First-principles data

According to r²SCAN, LuZn8Co15S32 (R3m, No. 160) has a formation energy of -0.7 eV per atom.
According to WC, ordered HgS0.4Te0.6 (I-4m2, No. 119) has a formation energy of -0.2 eV per atom.